Calculated properties

- tetragonal NiIr2 in I4/mmm, No. 139: r2SCAN resistivity × MFP, worst axis 5.49 ×10⁻¹⁶ Ω m²
- C9H13CuN4S4 in P-1: r2SCAN+rVV10 ΔE_f 0.0 eV/atom